Calculated properties

According to r2SCAN meta-GGA, Hf2Ni21Be6 [Fm-3m] has a unit cell volume (Z = 4) of 1213 Å³.

According to PET-OMAD-S (machine-learned potential), Pb3 S4 Se1 Sn2 [R3m] has a unit cell volume (hexagonal axes, 30 atoms) of 761.6 Å³.

According to DFT (PBEsol), cadmium tin magnesium telluride (CdSnMg2Te4) [I-4] has a unit cell volume (16 atoms) of 580.4 Å³.

According to DFT (PBEsol), Al2 In5 N3 P4 [R3m] has a unit cell volume (hexagonal axes) of 817.7 Å³ and a number of atoms in the cell of 42.